MS-B86bl gives Al<sub>4</sub>FeMn<sub>3</sub> (space group P4/mmm) (remark: doubtful: it relaxed to a cell whose proportions differ from the given one's by over 8%) a unit cell volume (Z = 1) of 104.1 Å³ and a volume per atom of 13.01 Å³.

r²SCAN+rVV10 gives CuC<sub>6</sub>O<sub>2</sub>NH<sub>4</sub> (space group Fdd2) a unit cell volume of 2321 Å³ and a number of atoms in the cell of 224.

r²SCAN predicts that alpha-CdO<sub>4</sub>S (space group Pmn2<sub>1</sub>) has a unit cell volume (Z = 2) of 146.9 Å³.

MS-PBEl predicts that Cu<sub>3</sub>Si<sub>2</sub> (space group R-3m) has a unit cell volume (hexagonal axes, Z = 3) of 182.8 Å³ and a volume per atom of 12.19 Å³.

HSE predicts that ZrAuIn (space group P-6m2) has a unit cell volume (3 atoms) of 60.91 Å³.

r²SCAN+rVV10 predicts that MgPSeS2 (space group C2/m, no. 12) has a unit cell volume (20 atoms) of 442.6 Å³.

r²SCAN predicts that Au<sub>2</sub>O<sub>2</sub>Sr (space group I4<sub>1</sub>/amd) has a unit cell volume of 350.4 Å³ and a number of atoms in the cell of 20.

mBEEF predicts that GeNi (space group P4/nmm) has a unit cell volume (4 atoms) of 50.79 Å³.